DFT results

crystal; method; interfacial spacing d [Å]
Cr(110) in contact with Ca-ended CaZrO₃(010) (orthorhombic perovskite type); r²SCAN+rVV10; 2.31
Re(0001) in contact with TaN(110) (rock salt structure); r²SCAN+rVV10; 2.04
Bi(0001) in contact with VN(001) (rock salt type); r²SCAN+rVV10; 2.82
CuZn(110) in contact with C(110) (diamond structure); r²SCAN+rVV10; 1.78
Sb(0001) in contact with MgO(001) (rock salt type); r²SCAN+rVV10; 3.34
Sn(100) in contact with YTaO₄(010) (M′-fergusonite type); r²SCAN+rVV10; 2.78
Sn(100) in contact with LaGaO₃(100) (orthorhombic perovskite type); r²SCAN+rVV10; 2.07
Bi(0001) in contact with NaTaO₃(001) (orthorhombic perovskite type); r²SCAN+rVV10; 2.68
Pt(111) in contact with CaF₂(110) (fluorite type); r²SCAN+rVV10; 2.72